Simulation summary

Crystal  Symmetry  Method  Result
ZnNi3GaRuO8  R3m  r2SCAN+U  volume of the unit cell (hexagonal axes) 438.9 Å³; number of formula units Z 3
Hf₂CB  No. 129  SevenNet-0 (machine-learned potential)  unit cell volume 105.9 Å³; number of formula units Z 2; volume per atom 13.24 Å³